{"compound": "tetragonal ordered Zr0.5Ti0.5O2", "space_group": "I41md", "method": "rigid-ion Morse (force field)", "unit-cell volume (24 atoms) [Å³]": 280.8}
{"compound": "Ti5ON4", "space_group": "I4/m", "method": "r²SCAN", "cell volume V [Å³]": 191.0, "number of atoms in the cell": 20, "volume per atom [Å³]": 9.550}
{"compound": "hexagonal zirconium sulfide (Zr2S)", "space_group": "P63/mmc", "method": "r2SCAN+rVV10", "cell volume V (Z = 2) [Å³]": 119.5}
{"compound": "orthorhombic barium manganese copper oxide (Ba2MnCu2O5)", "space_group": "Cmmm", "method": "PBE+U", "cell volume [Å³]": 318.6, "number of atoms in the cell": 20, "volume per atom [Å³]": 15.93}
{"compound": "CSi7", "space_group": "Pmm2", "method": "PET-OMAD-S (machine-learned potential)", "unit-cell volume (Z = 1) [Å³]": 136.9}
{"compound": "tetragonal lithium barium gallium selenide (LiBa4Ga5Se12)", "space_group": "P-421c", "method": "BLYP", "volume of the conventional unit cell (Z = 2) [Å³]": 1349}
{"compound": "cubic silver lithium gallium fluoride (Ag2LiGaF6)", "space_group": "Fm-3m", "method": "SevenNet-0 (machine-learned potential)", "unit-cell volume (Z = 4) [Å³]": 502.4}
{"compound": "tetragonal silver scandium gallium selenide (Ag2ScGaSe4)", "space_group": "I-4", "method": "PET-MAD-S 1.6 (machine-learned potential)", "cell volume (Z = 2) [Å³]": 420.3}
{"compound": "tetragonal Y5PtIn4 intermetallic", "space_group": "P4/mmm", "method": "r²SCAN", "cell volume V [Å³]": 254.4, "number of atoms in the cell": 10}
{"compound": "cubic Mg6Ni3Cu2Zn2 intermetallic", "space_group": "I-43m", "method": "GGA-PBE", "conventional cell volume (52 atoms) [Å³]": 796.1}
{"compound": "tetragonal barium calcium hafnium oxide (BaCaHf2O6)", "space_group": "I4mm", "method": "MACE-MPA-0 (machine-learned potential)", "cell volume [Å³]": 290.4, "number of formula units Z": 2, "volume per atom [Å³]": 14.52}
{"compound": "YAg4In", "space_group": "F-43m", "method": "SevenNet-l3i5 (machine-learned potential)", "conventional cell volume (24 atoms) [Å³]": 502.6}
{"compound": "tetragonal praseodymium copper antimonide (PrCuSb2)", "space_group": "P4/nmm", "method": "GGA-PBEsol", "unit cell volume [Å³]": 181.6, "number of atoms in the cell": 8}
{"compound": "tetragonal NiPtAl2 intermetallic", "space_group": "P4/mmm", "method": "PET-OMat-S (machine-learned potential)", "unit cell volume (4 atoms) [Å³]": 54.01}
{"compound": "orthorhombic SrHfO3", "space_group": "Pnma", "method": "GGA-PBE", "conventional cell volume [Å³]": 279.2, "number of atoms in the cell": 20}
{"compound": "GaAlTe3", "space_group": "Cmc21", "method": "vdW-DF2", "cell volume V (20 atoms) [Å³]": 669.6}
{"compound": "cubic perovskite CsMgF3", "method": "GGA-PBEsol", "unit-cell volume [Å³]": 73.03, "number of formula units Z": 1}
{"compound": "tetragonal Sn2CuIn intermetallic", "space_group": "P4/mmm", "method": "r²SCAN", "conventional cell volume [Å³]": 91.05, "number of atoms in the cell": 4}
{"compound": "orthorhombic Li3BrI2", "space_group": "Imm2", "method": "HSE", "unit cell volume (Z = 2) [Å³]": 361.2, "volume per atom [Å³]": 30.10}
{"compound": "NaCa", "space_group": "Pm-3m", "method": "r²SCAN", "unit cell volume (2 atoms) [Å³]": 79.16, "volume per atom [Å³]": 39.58}
{"compound": "HfNbTi2C4", "space_group": "P-1", "method": "r²SCAN", "conventional cell volume (8 atoms) [Å³]": 88.04}
{"compound": "rhombohedral MoTiCSi", "space_group": "R3m", "method": "r²SCAN", "unit cell volume (hexagonal axes) [Å³]": 156.6, "number of formula units Z": 3, "volume per atom [Å³]": 13.05}
{"compound": "In2MnSnS4", "space_group": "I-42m", "method": "r2SCANh", "unit cell volume [Å³]": 399.4, "number of formula units Z": 2}
{"compound": "hexagonal MoSeS", "space_group": "P-6m2", "method": "PBE+D3(BJ)", "unit-cell volume [Å³]": 221.7, "number of formula units Z": 4}